r²SCAN+rVV10 predicts that hexagonal CrVS4 (space group P-6m2) has a Vzz at the Cr nucleus of -5.18 ×10²¹ V/m², an EFG asymmetry parameter η at the Cr site of 0.75, a Cr quadrupolar coupling magnitude of 18.8 MHz, a frequency of the uppermost Cr NQR line of 10.2 MHz, a Vzz at the V nucleus of -5.87 ×10²¹ V/m² and an EFG asymmetry parameter η at the V site of 0.02.
DFT (r2SCAN) predicts that Ca2RuIr3Ge4 (space group P-4m2) has a free-carrier plasma frequency of 4.22 eV, an rms Fermi velocity ⟨v_F²⟩^(1/2) of 5.46 ×10⁵ m/s, a product of electrical resistivity ρ and carrier mean free path λ of 16.1 ×10⁻¹⁶ Ω m², a ħω_p,min of 2.80 eV, a ħω_p (max) of 4.77 eV and a product of bulk resistivity and mean free path (ρ0λ) along the optimal axis of 12.8 ×10⁻¹⁶ Ω m².
DFT (r2SCAN) gives orthorhombic TaPd5Pt2 (space group Pbam) a Vzz at the Ta nucleus of 10.4 ×10²¹ V/m², a Ta quadrupolar coupling magnitude of 794 MHz and a frequency of the uppermost Ta NQR line of 169 MHz.
r²SCAN shifted to the HSE06 gap predicts that CsTeF5 (space group Pnma) has a n (E ∥ a, λ = 589 nm) of 1.50, a real part of the refractive index for E ∥ b at 589 nm of 1.58 and a refractive index nc at 589 nm of 1.57.
r²SCAN+rVV10 shifted to the HSE06 gap predicts that C14H10ClN3O3S (space group P-1) has a photon energy at which the direct absorption coefficient reaches 1 μm⁻¹ of 2.94 eV, a calculated onset–gap separation (E_onset − E_gap) of 0.01 eV, a photon energy at which the direct absorption coefficient reaches 10 μm⁻¹ of 3.39 eV, an absorption coefficient at 589 nm from direct transitions of 0.00 per μm and an ideal solar cell efficiency η (thickness L = 0.5 μm, direct absorption) of 5.0 %.
DFT (r2SCAN) gives rhombohedral PdAu2Sn4 (space group R-3m) a volume per atom of 23 Å^3/atom.
r²SCAN with independent particles and HSE06's gap, where absorption reaches 1 per μm gives orthorhombic BaGeO2 (space group Cmcm) (gap: HSE06, wavelength: 589, thickness: 500) (remark: by direct transitions alone, 0.03 eV above the indirect gap) a photon energy at which the absorption coefficient reaches 1 μm⁻¹ of 1.34 eV.
DFT (PBEsol) predicts that the (110) facet of tetragonal Co2PtNiAl2 (space group P4mm) (slab thickness = 7.9 Å) has a calculated band gap of 0.0 eV.
DFT (r2SCAN) gives tetragonal CaZrRh (space group P4/nmm) a 11 component of the elastic stiffness tensor in Voigt notation of 112 GPa, a 12 component of the elastic stiffness tensor in Voigt notation of 58.0 GPa, a 13 component of the elastic stiffness tensor in Voigt notation of 48.7 GPa, a 33 component of the elastic stiffness tensor in Voigt notation of 70.1 GPa, a 44 component of the elastic stiffness tensor in Voigt notation of 8.6 GPa and a 66 component of the elastic stiffness tensor in Voigt notation of 37.2 GPa.
hybrid DFT (HSE06) predicts that B3P3N8 (space group Cc) has a formation energy from the elements of -0.7 eV per atom.
r²SCAN+SOC predicts that Nb2CuCS2 (space group P3m1) (-1.5% biaxial strain in the (11-20) plane) has a density of states N(E) averaged over approximately EF ± 0.2 eV of 0.240 states/eV per atom, a total energy per atom referenced to zero strain of 6.814 meV per atom and a mean in-plane stress σ∥ (positive = tensile) of -5.012 GPa.
DFT (r2SCAN) gives tetragonal CsRbK2OBr2 (space group I4mm) an Eg (r2SCAN, no SOC) of 1.53 eV.
DFT (r2SCAN) gives VZn15 (space group P-6m2) a bulk modulus B0 of 95 GPa.
DFT (r2SCAN) gives tetragonal MgZnS2 (space group I-42d) a peak electromechanical coupling k² of the shear thickness mode of 2.2 %, a maximum e31,f of 0.25 C/m² and a highest piezoelectric harvester figure of merit of 0.95 GPa.
r²SCAN+rVV10 gives monoclinic HgI2Br8 (space group C2/m) a calculated minimum direct band gap with spin-orbit coupling of 1.58 eV.
r²SCAN+rVV10 predicts that triclinic C13H12Br2N4OPb (space group P-1) has an effective mass of electrons of 3.20 m_0.